Calculated properties

PrY [R-3m, #166] by r²SCAN (remark: not the ground state) → magnetic moment per formula unit 2.76 μB
Al2CO (aluminum monoxycarbide) [Pmc21, #26] by r²SCAN → magnetic moment per formula unit 0.00 μB
Hg3N2 (mercury(II) nitride) [R-3m, #166] by r2SCAN+D4 → magnetic moment per formula unit 0.00 μB
KNaPt4Al8 [P3m1, #156] by r²SCAN → magnetic moment per formula unit 0.00 μB
WNi8 [I4/mmm, #139] by r²SCAN → magnetic moment per formula unit 1.63 μB
ZrMoSe2Te2 [P2/m, #10] by PBEsol+SOC → magnetic moment per formula unit 0.00 μB
CdMnTe2 [P-4m2, #115] by r2SCAN+rVV10 → magnetic moment per formula unit 0.00 μB
AgOCN (silver cyanate) [P21/m, #11] by r2SCAN+rVV10 → magnetic moment per formula unit 0.00 μB
Zr4P3Te2 [P-3m1, #164] by r2SCAN+rVV10 → magnetic moment per formula unit 0.00 μB
Hf3Mn3BAs2 [P-62m, #189] by r²SCAN → magnetic moment per formula unit 8.22 μB
Zr4Cd2O [C2/m] by r²SCAN → magnetic moment per formula unit 0.00 μB
TmWIr6 [P4/mmm, #123] by r²SCAN (remark: 4f moments left out) → magnetic moment per formula unit 0.00 μB
TeO2 (tellurium dioxide) [P62, #171] by HSE → magnetic moment per formula unit 0.00 μB
RbKNbCl6 [P-31c, #163] by r2SCAN+rVV10 → magnetic moment per formula unit 1.00 μB
Bi2NiCrO6 [R3, #146] by r2SCAN+U → magnetic moment per formula unit 4.0 μB
CrO2 [R-3m] by r2SCAN+U → magnetic moment per formula unit 2.00 μB